[DFT-r2SCAN] La2In3 in No. 127: modulus of rigidity = 27 GPa, modulus of elasticity in tension = 68 GPa
[r2SCAN+rVV10] RbF3 in No. 166: modulus of rigidity = 13 GPa, modulus of elasticity in tension = 35 GPa
[DFT-r2SCAN] VAuAl in No. 194: modulus of rigidity = 64.9 GPa, modulus of elasticity in tension = 168 GPa
[DFT-PBE] TmNi2B2 in No. 15: modulus of rigidity = 32 GPa, modulus of elasticity in tension = 91 GPa